First-principles data

When LaPdSnGe$_{2}$ (space group P4mm) is calculated with DFT-PBEsol, the magnetic moment per formula unit is 0.00 μB. We ran r²SCAN+rVV10 on Hf$_{2}$ZrN$_{4}$ (space group Cmcm) and found that its net magnetic moment is 0.00 μB per formula unit. We ran DFT-r2SCAN on EuRe2Al4 (space group I4/mmm) and found that its net moment is 6.96 μB/formula unit. We ran DFT-PBE on Cr$_{4}$MnFeB$_{4}$ (space group P4/m) (remark: another spin order may be lower) and found that its magnetic moment is 3.60 μB per formula unit.